ordered Hf0.25Zr0.75O2 (I-42m, No. 121), electron carriers by PBEsol on HSE06 bands -> drift mobility at 300 K (a) 37 cm²/(V s), drift mobility at 300 K (c) 16 cm²/(V s)
2H-MoSeS, evaluated at temperature T = 300 K by r2SCAN+rVV10 -> lattice thermal conductivity 46 W/(m K), isotopically pure lattice thermal conductivity 53 W/(m K), lattice thermal conductivity in 100 nm grains 19 W/(m K), lattice thermal diffusivity 24 mm²/s, isochoric heat capacity 1.89 MJ/(m³ K), heat capacity weighted anharmonic linewidth percent of frequency 0.24
Sm2ZnS2O14Te2 (P-1, No. 2) by DFT-r2SCAN -> bulk over shear modulus 1.79, longitudinal sound speed 4.00 km/s, transverse sound speed 2.26 km/s, mean sound speed 2.52 km/s, Debye temperature 310 K, minimum lattice thermal conductivity 0.81 W/(m K)
Ge3Si2C (Cm, No. 8) by DFT-r2SCAN -> formation energy 0.3 eV/atom